{"formula": "amorphous B68H27N5 (1.881 g/cm3)", "xc": "r2SCAN+rVV10", "remark": "a learned potential made the glass; the alloy has partly unmixed", "electronic dielectric constant εel": 8.43, "ε_static": 10.4}
{"formula": "amorphous TiO2–PbO (60 mol% TiO2, 40 mol% PbO)", "xc": "r2SCAN+rVV10", "remark": "a learned potential made the glass", "electronic dielectric constant εel": 5.01, "ε_static": 28.5}